Calculated properties

We ran r2SCAN+U on Cu2NiTiO4 (C2/m) and found that its unit cell volume (16 atoms) is 180.2 Å³.